Simulation summary

hexagonal AlB2Sb3 (P63mc) | MS-B86bl | cell volume (Z = 2): 262.3 Å³ | volume per atom: 21.86 Å³
tetragonal TaAgZn2 (P4mm) | PET-OMat-S (machine-learned potential) | cell volume (4 atoms): 64.41 Å³ | volume per atom: 16.10 Å³
PbCdI4 (C2/m) | r2SCAN+D3(BJ) | cell volume (Z = 2): 477.4 Å³
rhombohedral SrSnTi2O6 (R3) | r2SCAN meta-GGA | cell volume (hexagonal axes, 30 atoms): 430.0 Å³
Rb4TeHI (I4mm) | PET-MAD-S 1.6+D3(BJ) (machine-learned potential) | cell volume: 551.4 Å³ | number of formula units Z: 2 | volume per atom: 39.38 Å³
monoclinic PbCu2O2 (C2/c) | r2SCAN+rVV10 | cell volume: 292.6 Å³ | number of atoms in the cell: 20 | volume per atom: 14.63 Å³
monoclinic Zn2Si2AsP3 (C2) | r2SCAN meta-GGA | cell volume: 312.2 Å³ | number of formula units Z: 2
CrSn2 (P6422) | MACE-MPA-0 (machine-learned potential) (remark: not the ground state) | cell volume (9 atoms): 197.7 Å³
β-brass (ZnCu) (Pm-3m) | MACE-MPA-0 (machine-learned potential) | cell volume: 26.03 Å³ | number of formula units Z: 1 | volume per atom: 13.01 Å³
orthorhombic Zr36ReAl17C18 (Amm2) | r2SCAN meta-GGA | cell volume (144 atoms): 2498 Å³
tetragonal barium bismuth titanate | r2SCAN meta-GGA | cell volume: 602.9 Å³ | number of formula units Z: 2
orthorhombic VMo5 (Cmmm) | r2SCAN meta-GGA | cell volume (12 atoms): 182.8 Å³
monoclinic Rb2GeTeSe2 (C2/m) | r2SCAN+rVV10 | cell volume (24 atoms): 855.6 Å³
Mg3SeTe2 (Imm2) | r2SCAN meta-GGA | cell volume: 372.0 Å³ | number of formula units Z: 2
rhombohedral KIn2AcI6 (R3) | r2SCAN+rVV10 | cell volume (hexagonal axes, Z = 3): 1435 Å³
BaSr2Ta3O9 (P4/mmm) | DFT (PBE) | cell volume (15 atoms): 204.7 Å³
rhombohedral Be2HgZn2Se5 (R3m) | PET-OMat-S (machine-learned potential) | cell volume (hexagonal axes, Z = 3): 670.3 Å³
monoclinic CsRbPuBr6 (Cc) | r2SCAN+U | cell volume (36 atoms): 1357 Å³
monoclinic SnGe4S2Te3 (Cm) | SevenNet-0 (machine-learned potential) (remark: doubtful: it relaxed to a cell whose proportions differ from the given one's by over 8%) | cell volume: 546.7 Å³ | number of formula units Z: 2
cubic magnesium orthogermanate (Mg2GeO4) (Fd-3m) | HSE06 hybrid DFT | cell volume (Z = 8): 561.1 Å³ | volume per atom: 10.02 Å³
Sr2MnSi2O7 (P-421m) | PBE+U | cell volume (Z = 2): 354.0 Å³
rhombohedral YSc3InN5 (R3m) | SevenNet-0 (machine-learned potential) | cell volume (hexagonal axes): 372.0 Å³ | number of atoms in the cell: 30
tetragonal YSc3In3N7 (I4mm) | MACE-MPA-0 (machine-learned potential) | cell volume (28 atoms): 355.6 Å³
tetragonal cesium lead iodide (CsPbI3) (I4/mcm) | DFT (PBEsol) | cell volume: 942.1 Å³ | number of atoms in the cell: 20